Hf3Te4 [C2/m] (element: Te) was studied in a learned potential, harmonic, at constant volume, on a structure that the potential relaxed and DFT didn't, where its harmonic heat capacity at 298 K by a learned potential equals 169.4 J/(mol K).
Tb₅O₄I₃Cl₄ [P3] was studied in r2SCAN+rVV10, harmonic, where its ratio of the lowest phonon gap's upper edge to its lower (1 if there is no gap) by r2SCAN equals 1.04, its zero-point energy by r2SCAN equals 39.3 meV per atom and its vibrational entropy at 298 K by r2SCAN equals 528 J/(mol K).
Within a learned potential, harmonic, on a structure that the potential relaxed and DFT didn't, LiPd₂H₂ [I4/mmm] (element: Pd) is found to have a ratio of the lowest phonon gap's upper edge to its lower (1 if there is no gap) by a learned potential of 1.33, a zero-point energy by a learned potential of 73.2 meV per atom, a vibrational entropy at 298 K by a learned potential of 106.5 J/(mol K), a mean frequency of Pd's vibrations by a learned potential of 129 cm⁻¹ and a root-mean-square displacement of Pd along one axis at 298 K by a learned potential of 0.092 Å.
Ti3NiH [P42/mmc] (element: H) was studied in a learned potential, harmonic, on a structure that the potential relaxed and DFT didn't, where its ratio of the lowest phonon gap's upper edge to its lower (1 if there is no gap) by a learned potential equals 3.36, its zero-point energy by a learned potential equals 79.0 meV per atom, its vibrational entropy at 298 K by a learned potential equals 128.0 J/(mol K) and its mean frequency of H's vibrations by a learned potential equals 1398 cm⁻¹.
Within a learned potential, harmonic, on a structure that the potential relaxed and DFT didn't, Li₂Al₂SeSCl₄ [C2] is found to have a ratio of the lowest phonon gap's upper edge to its lower (1 if there is no gap) by a learned potential of 1.2, a zero-point energy by a learned potential of 44.3 meV per atom and a vibrational entropy at 298 K by a learned potential of 291 J/(mol K).
Zn4TeSe3 [P-43m] was studied in PET-OMAD-S (machine-learned potential), where its mean linear thermal expansion coefficient at 300 K equals 7.756 10⁻⁶/K, its mean Grüneisen parameter at 300 K equals 0.817, its heat capacity at constant pressure at 300 K equals 191.36 J/(mol K) and its entropy at 298.15 K equals 301.60 J/(mol K).
Within PBEsol+DMFT at 600 K with a fixed double counting, RbNi₂S₂ [I4/mmm] (double counting: fixed, kelvin: 600) is found to have a magnetic ions' share of the states at the poorer edge of the gap by DMFT, taken as 0 if there is no gap or a wide band sets it of 0.0 % and an electronic heat capacity coefficient by DMFT of 30.5 mJ/(mol K²).
epsilon-iron oxyhydroxide (FeO(OH)) was studied in r2SCAN+rVV10, quasi-harmonic to first order, at constant pressure, where its heat capacity at constant pressure at 300 K by r2SCAN equals 62.4 J/(mol K). Experiment gives FeO(OH) (goethite, Pnma) a heat capacity of 74.32 J/(mol K).
NiAs-type vanadium phosphide (VP) [P6₃/mmc] was studied in DFT (PBEsol), where its lowest optical phonon at the zone centre (negative if imaginary) equals 271.4 cm⁻¹, its mean linear thermal expansion coefficient at 300 K equals 7.511 10⁻⁶/K, its thermal expansion coefficient across the c axis at 300 K equals 9.468 10⁻⁶/K, its thermal expansion coefficient along the c axis at 300 K equals 3.597 10⁻⁶/K, its mean Grüneisen parameter at 300 K equals 1.447 and its heat capacity at constant pressure at 300 K equals 42.90 J/(mol K).
Within a learned potential, quasi-harmonic to first order, at constant pressure, on a structure that the potential relaxed and DFT didn't, Ba2BiI [R-3m] is found to have a heat capacity at constant pressure at 300 K by a learned potential of 101.2 J/(mol K).
Nd4Ti4O9Se5 [P4/mmm] was studied in a learned potential, harmonic, on a structure that the potential relaxed and DFT didn't, where its ratio of the lowest phonon gap's upper edge to its lower (1 if there is no gap) by a learned potential equals 1.11, its zero-point energy by a learned potential equals 49.9 meV per atom and its vibrational entropy at 298 K by a learned potential equals 563 J/(mol K).
Within a learned potential, quasi-harmonic to first order, at constant pressure, on a structure that the potential relaxed and DFT didn't, LuZn₁₂ [I4/mmm] is found to have a heat capacity at constant pressure at 300 K by a learned potential of 325 J/(mol K).
Within r2SCAN+rVV10, harmonic, KScTe₂ [R3m] (element: K) is found to have a ratio of the lowest phonon gap's upper edge to its lower (1 if there is no gap) by r2SCAN of 1, a zero-point energy by r2SCAN of 22.5 meV per atom, a vibrational entropy at 298 K by r2SCAN of 164.4 J/(mol K), a harmonic heat capacity at 298 K by r2SCAN of 96.4 J/(mol K), a mean frequency of K's vibrations by r2SCAN of 115 cm⁻¹ and a root-mean-square displacement of K along one axis at 298 K by r2SCAN with dispersion forces of 0.137 Å.
rock-salt PbSe [Fm-3m] (at 6 GPa) was studied in DFT (PBE), where its mean linear thermal expansion coefficient at 300 K equals 11.17 10⁻⁶/K, its heat capacity at constant pressure at 300 K equals 49.68 J/(mol K) and its entropy at 298.15 K equals 94.82 J/(mol K). Experimentally, PbSe (Fm-3m) at ambient pressure has a heat capacity of 50.2 J/(mol K). Experimentally, PbSe (NaCl type, Fm-3m) at ambient pressure has a standard entropy of 24.5 cal/(mol K) (298 K). Experimentally, PbSe (cubic, Fm-3m) at ambient pressure has a linear thermal expansion coefficient of 19.4 10⁻⁶/K (300 K).
Within PBEsol, quasi-harmonic to first order, at constant pressure, with the electrons' part, if any, CaOsSi₃ [I4mm] is found to have a heat capacity at constant pressure at 300 K by PBEsol of 115.0 J/(mol K).
CaGaSiH [P3m1] was studied in PET-OMAD-S (machine-learned potential), where its entropy at 298.15 K equals 96.04 J/(mol K).